Simulation summary

formula; space group; functional; remark; result
HfNbTi2O8; Pm, no. 6; revTPSS; another spin order may be lower; magnetic moment per formula unit 0.76 μB
Ir4NiCu5; P3m1, no. 156; vdW-DF-C09; another spin order may be lower; net moment per formula unit 0.75 μB
Ta2MoH2; C2; DFT (r2SCAN); -; magnetic moment 0.00 μB/formula unit
Na2CdSe2; I-42d; hybrid DFT (HSE06); -; net moment per formula unit 0.00 μB
NaCu3Cr2F12; Cmmm, no. 65; DFT (r2SCAN); another spin order may be lower; total magnetic moment 4.00 μB/formula unit
ZrNb3C4; R-3m, no. 166; DFT (r2SCAN); -; total spin moment per formula unit 0.00 μB
perchlorate of potash; I4_1/amd, no. 141; DFT (PBE); -; net magnetic moment 0.00 μB per formula unit
inverse Heusler Fe2CoGa; -; HSEsol; -; total spin moment 7.14 μB per formula unit
SrHgTl2; P4/mmm, no. 123; DFT (PBEsol); -; total spin moment 0.00 μB/formula unit
Cs2VF6; P-3m1; r2SCAN+rVV10; the magnetic order is undecided; total magnetic moment 1.00 μB per formula unit
Zr6CoBi2; P-62m, no. 189; DFT (r2SCAN); -; magnetic moment 0.00 μB/formula unit
TlSe-type InGaTe2; I4/mcm; DFT (r2SCAN); -; total magnetization per formula unit 0.00 Bohr magnetons